- ordered Ga0.25Al0.75N (Pmn2_1): r2SCAN meta-GGA Pugh's ductility index (B/G) 1.63, speed of sound (longitudinal) 9.68 km s⁻¹, S-wave velocity V_S 5.63 km s⁻¹, Debye velocity 6.24 km s⁻¹, Θ_D 845 K, minimum phonon thermal conductivity 2.4 W m⁻¹ K⁻¹
- F1 O7 Ru1 Ta2 (Cmmm): r2SCAN meta-GGA largest spin magnetic moment in an atom-centered sphere 1.32 Bohr magnetons
- Fe0.5Zn0.5Ta2O6 (P42/mnm), random alloy: r²SCAN+U cell volume per atom 12 Å³/atom
- Cl1 F1 Fe1 (P4_2/mmc): r²SCAN+U ab-plane effective electron mass 11 m_0, conduction-band effective mass along c 14 m_0
- Fe3P (I-4): r²SCAN+rVV10 cell volume per atom 11 Å³/atom
- P4/mmm MnPt(001) on Pbam PbZrO3(001): r²SCAN+rVV10 (remark: this method failed a lab check: work of separation) work of interfacial separation 1.62 J/m2
- CuSn(BO3)2 (P-1): r²SCAN+U net magnetization 0.0 μB per atom
- N2 O1 Ti2(001) surface (P1): r²SCAN+rVV10 (remark: from the mean of two faces 0.4 eV apart; a learned potential puts a cut that couldn't be used 0.16 J/m² lower) surface semilocal EA 4.54 eV, surface ionisation potential from a semi-local functional 5.86 eV
- Li2CdSiSe4 (I-4): PET-OMat-S (machine-learned potential) cell volume per atom 25 Å³/atom
- thulium oxysulfide (Tm2O2S) (P-3m1), p-type conduction: r²SCAN + spin-orbit coupling thermopower at 900 K for a doping level of 1e+18 cm⁻³ 724 μV K⁻¹, thermopower at 900 K for a doping level of 1e+19 cm⁻³ 526 μV K⁻¹, thermopower at 900 K for a doping level of 1e+20 cm⁻³ 330 μV K⁻¹, thermopower at 900 K for a doping level of 1e+21 cm⁻³ 144 μV K⁻¹
- Ba3CdPu2O9 (P-3m1): r2SCAN meta-GGA ΔH_f -2.9 eV per atom
- As5 B1 Ga2 In2 (R3m), (0001) biaxial strain, ε_∥ = -4.5%, ε_⊥ = 0: DFT (PBEsol) electronic density of states near the Fermi level (within about 0.2 eV) 0.079 states/eV per atom, E_strained − E_unstrained 49.69 meV per atom, average in-plane stress (tensile positive) -8.367 GPa
- CaFI on HfSeS: r²SCAN+rVV10 with HSE06 band edges (remark: this method failed a lab check: barrier for holes) valence band offset (bottom layer relative to the top layer) 0.873 eV
- CrFe4Pt (F-43m): PET-OMat-S (machine-learned potential) min. optical phonon freq. at Γ (imag. as negative) 122.2 cm-1
- Al9 Fe2 Mg1 (P6/mmm): r2SCAN meta-GGA shear elastic modulus 58.5 GPa, tensile modulus 140 GPa, negative ratio of transverse to axial strain 0.20, mass density 3.28 g/cm3, modulus of hydrostatic compression 66.2 GPa, universal elastic anisotropy index 1.7
- Al4 Ge2 La3 (C2/m): LDA+SOC electronic density of states near the Fermi level (within about 0.2 eV) 0.394 states/eV per atom
- Li3Ca2NpS6 (C2/m): r²SCAN shifted to the HSE06 gap refractive index extrapolated to infinite wavelength 2.32, ion-clamped dielectric constant 5.37, 589 nm refractive index 2.52, long-wavelength birefringence 0.038, birefringence at 589 nm 0.074, photon energy at which the direct absorption coefficient reaches 1 μm⁻¹ 2.43 eV
- Al1 Ca1 Ir1 Ti1 (P4_222): BLYP calculated band-gap energy 0.0 eV
- tribarium diarsenide (Ba3As2) (P-3m1): HSE06 hybrid DFT calculated minimum direct energy gap 0.99 eV, calculated fundamental gap including spin–orbit effects 0.74 eV
- Ga1 Ge1 Hf1 (Imma): HISS cell volume per atom 18 Å³/atom
- hexagonal yttrium disilicide, [0001] axis strained uniaxially by +2%: r2SCAN meta-GGA calculated band-gap energy 0.0 eV; vs measured: unstrained YSi2 (phase not stated): band gap 0 eV (metallic, no gap)
- C16H12ClNO2S (Cc): r²SCAN+rVV10 N-site V_zz -5.94 ×10²¹ V/m², EFG asymmetry (N) 0.64, absolute value of the nuclear quadrupole coupling constant of nitrogen 2.94 MHz, N NQR frequency ν_NQR (highest line) 2.68 MHz, S-site V_zz 15.7 ×10²¹ V/m², EFG asymmetry (S) 0.53
- Ba2 Cr1 O5 (C2/m), vanadium incorporated on the Cr sublattice: the study of a defect (r²SCAN, against HSE06's band edges, with one trapped carrier's self-interaction removed) defect formation energy E_f (E_F at midgap, most favorable chemical potentials) 1.16 eV
- MgHgSn2As4 (I-4), self-trapped electron: r²SCAN+rVV10 (remark: no self-trapped carrier was found) E_ST 0.00 eV
- Cu1 In1 Se3 Zr1 (Cmcm), n-type conduction: HSE06 + spin-orbit coupling thermopower at 600 K for a doping level of 1e+18 cm⁻³ -658 μV K⁻¹, thermopower at 600 K for a doping level of 1e+19 cm⁻³ -466 μV K⁻¹, thermopower at 600 K for a doping level of 1e+20 cm⁻³ -270 μV K⁻¹, thermopower at 600 K for a doping level of 1e+21 cm⁻³ -84 μV K⁻¹
- baria (BaO) (P6_3/mmc), T/K = 300: r²SCAN+rVV10 third-order force as a percentage of the second-order force for classical thermal displacements 20, four-phonon percentage of the total scattering rate of heat-carrying phonons 9, wave-like tunneling share of κ_L in percent 2
- Ca2Ir5SnSi2 (P4/mbm): r2SCAN meta-GGA ω_p 3.58 eV, root-mean-square Fermi velocity 5.89 ×10⁵ m/s, product of resistivity and mean free path 23.8 ×10⁻¹⁶ Ω m², smallest intraband plasma frequency 2.43 eV, highest plasma frequency ω_p in any direction 5.18 eV, ρλ product along the best axis 12.4 ×10⁻¹⁶ Ω m²
- 4H-SiC/La0.8B0.2O1.5 interface: r²SCAN with hybrid band edges (remark: a learned potential made the glass; this method failed a lab check: barrier for electrons) electron tunneling barrier 0.566 eV
- C2 Si1 Zr4(0001) surface (P6_3/mmc), slab: large: RPBE RPBE adsorption energy of H -1.25 eV
- Ba4 Rh1 (Cmmm): r²SCAN+rVV10 number of interstitial electrons per formula unit 0.23
- Bi1 Ni6 V1 (P4/mmm), under biaxial strain of -1% in the (001) plane: N12 cell volume per atom 12 Å³/atom
- amorphous Si68Ba16Al10P6 oxide: r²SCAN+rVV10 (remark: a learned potential made the glass) Cahill-Pohl minimum thermal conductivity at 300 K 0.89 W m⁻¹ K⁻¹, Cahill-Pohl minimum thermal conductivity at high temperature 0.99 W m⁻¹ K⁻¹, longitudinal sound speed c_L 5.00 km s⁻¹, v_T 2.87 km s⁻¹